Computed values

crystal; symmetry; method; result
orthorhombic ZrAg3NaSe2S2; Cmm2, #35; PBEsol; "volume of the unit cell 456.4 Å³; number of formula units Z 2"
monoclinic SiS2 (silicon disulfide); P2_1/c, #14; HSE06+D3(BJ); "volume of the unit cell (12 atoms) 261.7 Å³; volume per atom 21.81 Å³"
orthorhombic Sc3LaSi3; Cmcm, #63; r2SCAN; "volume of the unit cell 602.0 Å³; number of atoms in the cell 28"
orthorhombic GeSc2SeTe2S; Imm2, #44; PBEsol; "volume of the unit cell 348.0 Å³; number of formula units Z 2"